| compound | space group | system | method | average volume per atom [A^3/atom] |
|---|---|---|---|---|
| CFN | I4mm, no. 107 | under 4 GPa pressure | HSE06+D3 | 13.2 |